PuCeBa2O6 [P21/c, No. 14]
functional: r²SCAN+U
E above hull: 0.0 meV per atom
theoretical density: 7.36 g cm⁻³

IrTaSi [F-43m, No. 216]
functional: r2SCAN meta-GGA
E above hull: 45 meV per atom
crystal binding energy relative to isolated atoms: 7.42 eV/atom
theoretical density: 12.86 g cm⁻³
energy of formation including the spin-orbit interaction: -0.842 eV/atom